Compound  Symmetry  Method  Bulk over shear modulus  Longitudinal sound speed [km/s]  Transverse sound speed [km/s]  Mean sound speed [km/s]  Debye temperature [K]  Minimum lattice thermal conductivity [W/(m K)]
BaLaCuCoO5  #99  r2SCAN+U  2.09  5.65  3.06  3.41  428  1.2